Calculated properties

FeAlIrO6 (P-31c) | r2SCAN+U | resistivity times mean free path along worst axis 409 ×10⁻¹⁶ Ω m² | spin polarisation of current 58 %
gadolinium iridium boride (GdIr₃B₂) (#191) | r2SCAN meta-GGA | resistivity times mean free path along worst axis 25.6 ×10⁻¹⁶ Ω m² | spin polarisation of current 28 %
ScPd₄Ga₂Al intermetallic (#166) | r2SCAN meta-GGA | resistivity times mean free path along worst axis 12.3 ×10⁻¹⁶ Ω m²
Ba3Au2Sn7 (Cmmm) | r2SCAN meta-GGA | resistivity times mean free path along worst axis 57.7 ×10⁻¹⁶ Ω m²
Ag₄Al intermetallic (#87) | r2SCAN meta-GGA | resistivity times mean free path along worst axis 9.28 ×10⁻¹⁶ Ω m²
Fe₃Ni₇Pd₂ intermetallic (#12) | r2SCAN meta-GGA | resistivity times mean free path along worst axis 15.3 ×10⁻¹⁶ Ω m² | spin polarisation of current 67 %
nickel tin antimonide (Ni₁₂Sn₃Sb) (#123) | r2SCAN meta-GGA | resistivity times mean free path along worst axis 47.5 ×10⁻¹⁶ Ω m²
rhodium copper boride (Rh₄Cu₂B₃) (#38) | r2SCAN meta-GGA | resistivity times mean free path along worst axis 31.9 ×10⁻¹⁶ Ω m²
YAg2Zn3 (P6/mmm) | r2SCAN meta-GGA | resistivity times mean free path along worst axis 13.9 ×10⁻¹⁶ Ω m²
Tl₈Pb intermetallic (#139) | r2SCAN meta-GGA | resistivity times mean free path along worst axis 12.7 ×10⁻¹⁶ Ω m²
Ba₃MgZn₂ intermetallic (#123) | r2SCAN meta-GGA | resistivity times mean free path along worst axis 20.1 ×10⁻¹⁶ Ω m²
yttrium bismuth arsenide (Y₆BiAs₄) (#63) | r2SCAN+rVV10 | resistivity times mean free path along worst axis 107 ×10⁻¹⁶ Ω m²
barium rhodium iridium boride (Ba₂Rh₂Ir₃B₄) (#69) | r2SCAN meta-GGA | resistivity times mean free path along worst axis 30.5 ×10⁻¹⁶ Ω m²
barium indium germanide (BaIn₃Ge) (#107) | r2SCAN meta-GGA | resistivity times mean free path along worst axis 100 ×10⁻¹⁶ Ω m²
VCoNi intermetallic (#63) | r2SCAN meta-GGA | resistivity times mean free path along worst axis 105 ×10⁻¹⁶ Ω m²
lanthanum scandium indium oxide (La₂ScInO) (#123) | r2SCAN meta-GGA | resistivity times mean free path along worst axis 21.6 ×10⁻¹⁶ Ω m² | spin polarisation of current -14 %
Ta2Nb5Sn (I4/mmm) | r2SCAN meta-GGA | resistivity times mean free path along worst axis 12.8 ×10⁻¹⁶ Ω m²
Ba₂Pt₄AgGa₃ intermetallic (#115) | r2SCAN meta-GGA | resistivity times mean free path along worst axis 36.3 ×10⁻¹⁶ Ω m²
PaRuAsH (#129) | r2SCAN meta-GGA | resistivity times mean free path along worst axis 20.1 ×10⁻¹⁶ Ω m²
HfPdGa2 (Pnma) | r2SCAN meta-GGA | resistivity times mean free path along worst axis 98.3 ×10⁻¹⁶ Ω m²
hafnium arsenide (Hf₂As) (#62) | r2SCAN meta-GGA | resistivity times mean free path along worst axis 38.4 ×10⁻¹⁶ Ω m²
Mg₅CuAg₂ intermetallic (#55) | r2SCAN meta-GGA | resistivity times mean free path along worst axis 13.5 ×10⁻¹⁶ Ω m²
V₄CrGa₄ intermetallic (#139) | r2SCAN meta-GGA | resistivity times mean free path along worst axis 33.7 ×10⁻¹⁶ Ω m²
strontium zirconium palladium antimonide (SrZrPd₂Sb₂) (#164) | r2SCAN meta-GGA | resistivity times mean free path along worst axis 102 ×10⁻¹⁶ Ω m²